compound, symmetry, functional, result
c-BN, -, WC, volume of the unit cell (Z = 4) 46.82 Å³
Mg2NbSc2, #139, DFT-PBEsol, cell volume V (Z = 2) 213.8 Å³
CaSSe, #63, vdW-DF3-opt1, cell volume V 284.2 Å³; number of formula units Z 4; volume per atom 23.69 Å³
Cl6GeMnRb2, #225, r2SCAN+U+rVV10, cell volume 1074 Å³; number of formula units Z 4